Simulation summary

According to r2SCAN + SOC, electrons in CaNb2O6 [C2/m] has a Seebeck coefficient at 300 K (doping 1e+18 per cm³) of -571 μV/K, a Seebeck coefficient at 300 K (doping 1e+19 per cm³) of -374 μV/K, a Seebeck coefficient at 300 K (doping 1e+20 per cm³) of -187 μV/K and a Seebeck coefficient at 300 K (doping 1e+21 per cm³) of -64 μV/K.
At the HSE06 + SOC level, p-type carriers in strontium mercury oxide SrHgO2 [R-3m, rhombohedral] shows a Seebeck coefficient at 300 K (doping 1e+18 per cm³) of 578 μV/K, a Seebeck coefficient at 300 K (doping 1e+19 per cm³) of 382 μV/K, a Seebeck coefficient at 300 K (doping 1e+20 per cm³) of 206 μV/K and a Seebeck coefficient at 300 K (doping 1e+21 per cm³) of 107 μV/K.
According to HSE06 + SOC, n-type carriers in LaAgOS [P4/nmm, tetragonal] has a Seebeck coefficient at 300 K (doping 1e+18 per cm³) of -366 μV/K, a Seebeck coefficient at 300 K (doping 1e+19 per cm³) of -180 μV/K and a Seebeck coefficient at 300 K (doping 1e+20 per cm³) of -54 μV/K.
At the r2SCAN + SOC level, p-type carriers in BaCO3 [R3m, rhombohedral] shows a Seebeck coefficient at 300 K (doping 1e+18 per cm³) of 647 μV/K, a Seebeck coefficient at 300 K (doping 1e+19 per cm³) of 449 μV/K, a Seebeck coefficient at 300 K (doping 1e+20 per cm³) of 256 μV/K and a Seebeck coefficient at 300 K (doping 1e+21 per cm³) of 98 μV/K.
According to r2SCAN + SOC, electrons in Sr5Mo2N7 [P-1] has a Seebeck coefficient at 300 K (doping 1e+18 per cm³) of -588 μV/K, a Seebeck coefficient at 300 K (doping 1e+19 per cm³) of -391 μV/K, a Seebeck coefficient at 300 K (doping 1e+20 per cm³) of -206 μV/K and a Seebeck coefficient at 300 K (doping 1e+21 per cm³) of -61 μV/K.
At the r2SCAN + SOC level, p-type carriers in Ag2CdSiTe2Se2 [C2, monoclinic] (remark: The undoped crystal's own electrons and holes change the coefficient by 10 μV/K or more up to 10¹⁹ per cm³ at 900 K, and the second set's often at heavier doping and lower temperature too. Those values hang on the gap, and on giving electrons and holes the same relaxation time. r2SCAN usually makes a gap too narrow. HSE06 gives these bands a gap of 1.18 eV) shows a Seebeck coefficient at 300 K (doping 1e+18 per cm³) of 489 μV/K, a Seebeck coefficient at 300 K (doping 1e+19 per cm³) of 308 μV/K, a Seebeck coefficient at 300 K (doping 1e+20 per cm³) of 179 μV/K and a Seebeck coefficient at 300 K (doping 1e+21 per cm³) of 70 μV/K.
According to r2SCAN + SOC, holes in Ba(SCN)2 [C2/c] (remark: The holes are so heavy that they may hop rather than move in bands, which the calculation assumes) has a Seebeck coefficient at 300 K (doping 1e+18 per cm³) of 746 μV/K, a Seebeck coefficient at 300 K (doping 1e+19 per cm³) of 548 μV/K, a Seebeck coefficient at 300 K (doping 1e+20 per cm³) of 351 μV/K and a Seebeck coefficient at 300 K (doping 1e+21 per cm³) of 161 μV/K.
At the r2SCAN + SOC level, p-type carriers in Sr5Bi2Te2S6 [P-3m1, trigonal] (remark: The undoped crystal's own electrons and holes change the coefficient by 10 μV/K or more up to 10¹⁸ per cm³ at 600 K and up to 10¹⁹ at 900 K, and the second set's often at heavier doping and lower temperature too. Those values, of which some even have their sign reversed, hang on the gap, and on giving electrons and holes the same relaxation time. r2SCAN usually makes a gap too narrow. HSE06 gives these bands a gap of 0.61 eV) shows a Seebeck coefficient at 300 K (doping 1e+18 per cm³) of 384 μV/K, a Seebeck coefficient at 300 K (doping 1e+19 per cm³) of 190 μV/K and a Seebeck coefficient at 300 K (doping 1e+20 per cm³) of 48 μV/K.